- Cr₅MnSi₂ (P4̄m2): r2SCAN meta-GGA reflectivity for light of wavelength 450 nm 59 %, reflectivity for light of wavelength 550 nm 59 %, reflectivity for light of wavelength 633 nm 61 %, reflectivity for light of wavelength 650 nm 61 %
- Ba5Ge3F (I4/mcm): r2SCAN meta-GGA reflectivity for light of wavelength 450 nm 39 %, reflectivity for light of wavelength 550 nm 45 %, reflectivity for light of wavelength 633 nm 46 %, reflectivity for light of wavelength 650 nm 46 %
- Ag₂ZrIn (P4mm): r2SCAN meta-GGA reflectivity for light of wavelength 450 nm 49 %, reflectivity for light of wavelength 550 nm 43 %, reflectivity for light of wavelength 633 nm 45 %, reflectivity for light of wavelength 650 nm 47 %
- V₃Fe₅ (Im3̄m): r2SCAN meta-GGA reflectivity for light of wavelength 450 nm 52 %, reflectivity for light of wavelength 550 nm 51 %, reflectivity for light of wavelength 633 nm 52 %, reflectivity for light of wavelength 650 nm 53 %